r2SCAN meta-GGA run on hexagonal Cu₃Al₅ (space group P6̄m2), in the unit cell of Ag₃Al₅ finished: mean nearest-neighbor separation = 2.712 Å, average Cu-site bond length (12 nearest neighbors) = 2.787 Å
r2SCAN meta-GGA run on LaMn2In2B (space group P4/mmm), on the lattice of LaRu2In2B finished: mean nearest-neighbor separation = 2.485 Å, average Mn-site bond length (2 nearest neighbors) = 2.155 Å
r2SCAN meta-GGA run on monoclinic Y₆ScGaN₈ (space group P2/m), +3% equibiaxial strain in (001), other strain components zero finished: mean nearest-neighbor separation = 2.401 Å, distance from scandium to the closest atom in its first coordination shell = 2.342 Å, first-shell Sc bond distance (max.) = 2.417 Å
r2SCAN meta-GGA run on tetragonal Y₄Al₂O (100) surface (space group I4/mmm), film thickness 9.1 Å finished: mean nearest-neighbor separation = 2.632 Å, slab thickness between the outermost nuclei = 7.212 Å, shortest interatomic distance d_min = 2.293 Å
HSE06 hybrid DFT run on hexagonal CsZnP (space group P6̄m2), -2.4% [11̄00] uniaxial strain, lateral dimensions fixed finished: mean nearest-neighbor separation = 2.802 Å, distance from cesium to the closest atom in its first coordination shell = 3.722 Å, first-shell Cs bond distance (max.) = 4.129 Å
r2SCAN meta-GGA run on hexagonal Ti₂GeN (space group P6₃/mmc), +2.25% shear deformation between [0001] and [11̄00] finished: mean nearest-neighbor separation = 2.231 Å, distance from germanium to the closest atom in its first coordination shell = 2.670 Å, first-shell Ge bond distance (max.) = 3.029 Å
r2SCAN meta-GGA run on trigonal CoNi₂Sn₃ (space group P3̄m1), in the unit cell of CoNi₂Al₃ finished: mean nearest-neighbor separation = 2.467 Å, average Sn-site bond length (8 nearest neighbors) = 2.470 Å
r2SCAN meta-GGA run on TiNbMo2N4 (space group P-6m2), (11-20) surface, 7.1 Å film finished: mean nearest-neighbor separation = 2.057 Å, slab thickness between the outermost nuclei = 5.739 Å, shortest interatomic distance d_min = 1.928 Å